DFT results

r²SCAN+rVV10 predicts that ordered Mg0.8Zn0.2S0.4Te0.6 (R3m, #160) has a conventional cell volume (hexagonal axes) of 831.8 Å³ and a number of atoms in the cell of 30.

DFT-r2SCAN gives eta-AuSn4 (Ccce, #68) a conventional cell volume (Z = 4) of 509.1 Å³ and a volume per atom of 25.46 Å³.

PET-OMat-S (machine-learned potential) predicts that the tin germanide SnGe (P-6m2, #187) has a conventional cell volume of 120.1 Å³, a number of formula units Z of 2 and a volume per atom of 30.03 Å³.

DFT-r2SCAN gives the potassium copper sulfide KCu4S3 (P4/mmm, #123) a conventional cell volume (8 atoms) of 138.2 Å³.

r²SCAN+U+rVV10 predicts that Cu2ICl3 (Pm) has a conventional cell volume (6 atoms) of 144.2 Å³.

rev-vdW-DF2 gives Ti3VSe3Te5 (P3m1, #156) a conventional cell volume (12 atoms) of 297.5 Å³ and a volume per atom of 24.80 Å³.

DFT-PBEsol predicts that RuAl2 (I4/mmm) has a conventional cell volume of 82.09 Å³, a number of formula units Z of 2 and a volume per atom of 13.68 Å³.

DFT-PBE predicts that the zinc cadmium oxide Zn3CdO4 (Pm-3m, #221) has a conventional cell volume of 89.94 Å³ and a number of formula units Z of 1.